{"compound": "Co₅Pd", "space_group": "P-3m1, No. 164", "method": "DFT-PBEsol", "magnetic moment per formula unit [μB]": 8.68}
{"compound": "CdO", "space_group": "Fm-3m", "method": "DFT-r2SCAN", "magnetic moment per formula unit [μB]": 0.00}
{"compound": "RbTlI₂Br₂", "space_group": "Pnma, No. 62", "method": "DFT-HSE06", "magnetic moment per formula unit [μB]": 0.00}
{"compound": "Ni₃Ag", "space_group": "Pm-3m, No. 221", "method": "DFT-HSE06", "remark": "another spin order may be lower", "magnetic moment per formula unit [μB]": 2.10}
{"compound": "Ca2Zn3Ge", "space_group": "P-6m2", "method": "r²SCAN+rVV10", "magnetic moment per formula unit [μB]": 0.00}
{"compound": "1T-LiVS₂", "method": "AM05", "remark": "not the ground state; doubtful: it relaxed to a cell whose proportions differ from the given one's by over 8%", "magnetic moment per formula unit [μB]": 0.00}
{"compound": "Fe₃Si", "space_group": "Fm-3m, No. 225", "method": "LAK", "magnetic moment per formula unit [μB]": 7.56}
{"compound": "Cd₃MnS₃Se", "space_group": "P4/mmm, No. 123", "method": "DFT-PBEsol", "remark": "not the ground state", "magnetic moment per formula unit [μB]": 4.88}